1. tetragonal CrPt5 in P4/mmm: HISS electronic density of states near the Fermi level (within about 0.4 eV) 0.505 states/eV per atom, spin polarization around the Fermi energy 44.90 %, highest spin moment of any atom 3.344 Bohr magnetons
2. tetragonal La2CoPt3Si4 in P-4m2: r2SCAN meta-GGA ⟨V_Bader⟩(La) 19.9 Å^3, ⟨V_Bader⟩(Co) 14.4 Å^3, ⟨V_Bader⟩(Pt) 23.8 Å^3, ⟨V_Bader⟩(Si) 13.2 Å^3
3. CuAlSe2(110) [I-42d]/RbLuSe2(10-11) [R-3m] heterojunction: r²SCAN+rVV10 with HSE06 band edges valence band lineup (CuAlSe2 measured from RbLuSe2) -0.117 eV, conduction band lineup (CuAlSe2 measured from RbLuSe2) -0.463 eV
4. monoclinic ZnMn2Br6 in C2/c: r²SCAN+U+rVV10 largest sphere-integrated spin magnetisation 4.48 Bohr magnetons, energy difference E_non-AM − E_AM between the most stable non-altermagnetic and altermagnetic orders -0.3 meV per magnetic atom